Simulation summary

* ZnPt3Sr2As4 in P-4m2: r2SCAN magnitude of e²qQ/h at the Zn site 2.36 MHz, Zn NQR frequency ν_NQR (highest line) 0.707 MHz
* NbGe2 in P6_422: r2SCAN magnitude of e²qQ/h at the Ge site 41.7 MHz, Ge NQR frequency ν_NQR (highest line) 6.69 MHz
* VPdRb2S4 in Fddd: r2SCAN+rVV10 magnitude of e²qQ/h at the V site 2.85 MHz, V NQR frequency ν_NQR (highest line) 0.571 MHz, electric field gradient Vzz at S 7.34 ×10²¹ V/m², EFG asymmetry parameter η at the S site 0.43, magnitude of e²qQ/h at the S site 12.3 MHz, S NQR frequency ν_NQR (highest line) 6.34 MHz
* AlIr2B2 in I4/mmm: r2SCAN magnitude of e²qQ/h at the B site 1.17 MHz, B NQR frequency ν_NQR (highest line) 0.586 MHz
* WTi2Zr in P4/mmm: r2SCAN magnitude of e²qQ/h at the Ti site 10.3 MHz, Ti NQR frequency ν_NQR (highest line) 2.20 MHz, electric field gradient Vzz at W 19.7 ×10²¹ V/m², EFG asymmetry parameter η at the W site 0.00
* In3RuSc3Si2 in P-62m: r2SCAN magnitude of e²qQ/h at the Ru site 50.7 MHz, Ru NQR frequency ν_NQR (highest line) 15.2 MHz, electric field gradient Vzz at In -14.1 ×10²¹ V/m², EFG asymmetry parameter η at the In site 0.45, magnitude of e²qQ/h at the In site 264 MHz, In NQR frequency ν_NQR (highest line) 43.2 MHz
* CuSbTe in P2_13: r2SCAN magnitude of e²qQ/h at the Sb site 258 MHz, Sb NQR frequency ν_NQR (highest line) 77.3 MHz, electric field gradient Vzz at Te 12.6 ×10²¹ V/m², EFG asymmetry parameter η at the Te site 0.00
* YCBr in C2/m: r2SCAN+rVV10 magnitude of e²qQ/h at the Br site 26.3 MHz, Br NQR frequency ν_NQR (highest line) 13.2 MHz
* Bi2CaBa2 in Ibam: r2SCAN+rVV10 magnitude of e²qQ/h at the Ca site 1.44 MHz, Ca NQR frequency ν_NQR (highest line) 0.308 MHz, electric field gradient Vzz at Bi 8.36 ×10²¹ V/m², EFG asymmetry parameter η at the Bi site 0.81, magnitude of e²qQ/h at the Bi site 85.3 MHz, Bi NQR frequency ν_NQR (highest line) 13.4 MHz
* SnThLi2Cl8 in P-1: r2SCAN+rVV10 magnitude of e²qQ/h at the Th site 1915 MHz, Th NQR frequency ν_NQR (highest line) 572 MHz, electric field gradient Vzz at Sn -9.37 ×10²¹ V/m², EFG asymmetry parameter η at the Sn site 0.74
* Rb2GeCl5F in I4mm: r2SCAN+rVV10 magnitude of e²qQ/h at the Ge site 15.2 MHz, Ge NQR frequency ν_NQR (highest line) 2.54 MHz, electric field gradient Vzz at F 15.4 ×10²¹ V/m², EFG asymmetry parameter η at the F site 0.00
* MgRb2Cl4 in I4/mmm: r2SCAN+rVV10 magnitude of e²qQ/h at the Mg site 1.93 MHz, Mg NQR frequency ν_NQR (highest line) 0.579 MHz
* NiBiCaO5 in P2_1/c: r2SCAN+U magnitude of e²qQ/h at the Bi site 233 MHz, Bi NQR frequency ν_NQR (highest line) 36.6 MHz, electric field gradient Vzz at Ni -13.6 ×10²¹ V/m², EFG asymmetry parameter η at the Ni site 0.28, magnitude of e²qQ/h at the Ni site 53.3 MHz, Ni NQR frequency ν_NQR (highest line) 27.0 MHz
* Ru3Mn3MgAs4 in P-6m2: r2SCAN magnitude of e²qQ/h at the Mn site 28.6 MHz, Mn NQR frequency ν_NQR (highest line) 8.53 MHz, electric field gradient Vzz at Ru 4.77 ×10²¹ V/m², EFG asymmetry parameter η at the Ru site 0.95, magnitude of e²qQ/h at the Ru site 53.1 MHz, Ru NQR frequency ν_NQR (highest line) 14.2 MHz
* GaCs9O4 in I4/mcm: r2SCAN+rVV10 magnitude of e²qQ/h at the O site 3.22 MHz, O NQR frequency ν_NQR (highest line) 0.962 MHz
* Ni3MnLa2Sb4 in P-4m2: r2SCAN magnitude of e²qQ/h at the Mn site 7.61 MHz, Mn NQR frequency ν_NQR (highest line) 2.28 MHz